[r2SCAN, harmonic, at constant volume] LiCaAl3N4 [I41/a], element: Ca: harmonic heat capacity at 298 K by r2SCAN = 149.4 J/(mol K)
[r2SCAN, harmonic, at constant volume] MoO₃ [I23]: harmonic heat capacity at 298 K by r2SCAN = 72.0 J/(mol K); vs expt.: MoO3 (orthorhombic, Pnma): heat capacity = 75 J/(mol K) (298 K)
[r2SCAN, harmonic, at constant volume] Ni₄CuSe₈ [F4̄3m]: harmonic heat capacity at 298 K by r2SCAN = 303 J/(mol K)
[r2SCAN, harmonic, at constant volume] MnCa₃N₃ [P6₃/m]: harmonic heat capacity at 298 K by r2SCAN = 141.4 J/(mol K)
[r2SCAN, harmonic, at constant volume] Rh₄La₃CaO₁₄ [R3̄m]: harmonic heat capacity at 298 K by r2SCAN = 436 J/(mol K)
[r2SCAN, harmonic, at constant volume] Zr₃HfO [Pm3̄m]: harmonic heat capacity at 298 K by r2SCAN = 112.5 J/(mol K)
[r2SCAN+rVV10, harmonic, at constant volume] CuIn3Se5 [P21]: harmonic heat capacity at 298 K by r2SCAN = 215.1 J/(mol K)
[r2SCAN+rVV10, harmonic, at constant volume] La2CrN3 [Immm]: harmonic heat capacity at 298 K by r2SCAN = 127.2 J/(mol K)
[r2SCAN, harmonic, at constant volume] Ti₂ZrGe [Cmcm]: harmonic heat capacity at 298 K by r2SCAN = 92.8 J/(mol K)
[r2SCAN+rVV10, harmonic, at constant volume] BiY₅Te₄ [Immm]: harmonic heat capacity at 298 K by r2SCAN = 243 J/(mol K)
[r2SCAN+rVV10, harmonic, at constant volume] Ra2ZrS4 [I4/mmm]: harmonic heat capacity at 298 K by r2SCAN = 163.8 J/(mol K)
[r2SCAN, harmonic, at constant volume] HgAuMn [I4mm]: harmonic heat capacity at 298 K by r2SCAN = 73.2 J/(mol K)
[r2SCAN, harmonic, at constant volume] CoNi4Be8 [R-3m]: harmonic heat capacity at 298 K by r2SCAN = 240 J/(mol K)
[r2SCAN, harmonic, at constant volume] CdHgMg₂S₄ [I4̄2m]: harmonic heat capacity at 298 K by r2SCAN = 180.8 J/(mol K)
[r2SCAN+rVV10, harmonic, at constant volume] ScInSe2 [P63/mmc]: harmonic heat capacity at 298 K by r2SCAN = 96.0 J/(mol K)
[r2SCAN, harmonic, at constant volume] ScGeSi [Cmcm]: harmonic heat capacity at 298 K by r2SCAN = 67.8 J/(mol K)
[r2SCAN, harmonic, at constant volume] Zn₂Au₁₀Sr [Fmmm]: harmonic heat capacity at 298 K by r2SCAN = 318 J/(mol K)
[r2SCAN, harmonic, at constant volume] ThTc2Si2 [I4/mmm]: harmonic heat capacity at 298 K by r2SCAN = 111.5 J/(mol K)
[r2SCAN, harmonic, at constant volume] WIn₆O₁₂ [R3̄]: harmonic heat capacity at 298 K by r2SCAN = 372 J/(mol K)
[r2SCAN, harmonic, at constant volume] AuY₂S [Cmcm]: harmonic heat capacity at 298 K by r2SCAN = 94.8 J/(mol K)
[r2SCAN, harmonic, at constant volume] rock-salt TiN [Fm-3m]: harmonic heat capacity at 298 K by r2SCAN = 36.6 J/(mol K); vs expt.: heat capacity = 8.86 cal/(mol K) (298.15 K, low-temperature calorimetry)
[r2SCAN, harmonic, at constant volume] CuCaO₃ [Pnma]: harmonic heat capacity at 298 K by r2SCAN = 102.5 J/(mol K)
[r2SCAN, harmonic, at constant volume] AlGaLa [P6/mmm]: harmonic heat capacity at 298 K by r2SCAN = 70.5 J/(mol K)
[r2SCAN, harmonic, at constant volume] ordered Hf₀.₅Ti₀.₅N [P4/mmm]: harmonic heat capacity at 298 K by r2SCAN = 38.8 J/(mol K)
[r2SCAN+rVV10, harmonic, at constant volume] La₂LiCsS₄ [Cmcm], element: Li: harmonic heat capacity at 298 K by r2SCAN = 184.0 J/(mol K)
[r2SCAN, harmonic, at constant volume] NiPd2Te2 [Ibam]: harmonic heat capacity at 298 K by r2SCAN = 120.5 J/(mol K)
[r2SCAN, harmonic, at constant volume] Si53C [F-43m]: harmonic heat capacity at 298 K by r2SCAN = 1053 J/(mol K)
[r2SCAN+rVV10, harmonic, at constant volume] MgK₂GeTe₄ [I4̄2m], element: K: harmonic heat capacity at 298 K by r2SCAN = 192.8 J/(mol K)
[r2SCAN+rVV10, harmonic, at constant volume] Ni₇SbAs₂ [P6₃cm], element: Sb: harmonic heat capacity at 298 K by r2SCAN = 234 J/(mol K)
[r2SCAN, harmonic, at constant volume] Ca₅Si₂N₆ [C2/m]: harmonic heat capacity at 298 K by r2SCAN = 238 J/(mol K)
[r2SCAN, harmonic, at constant volume] BiKF₄ [Pnma], element: F: harmonic heat capacity at 298 K by r2SCAN = 136.8 J/(mol K)
[r2SCAN, harmonic, at constant volume] CdBaS₂ [Pnma]: harmonic heat capacity at 298 K by r2SCAN = 94.8 J/(mol K)